## SrIr3B2 in P6/mmm
DFT-PBEsol results
unit cell volume (Z = 1): 80.97 Å³
volume per atom: 13.49 Å³

## PbBi2TiO6 in R3
MACE-MPA-0+D3(BJ) (machine-learned potential) results
conventional cell volume (hexagonal axes): 453.9 Å³
number of atoms in the cell: 30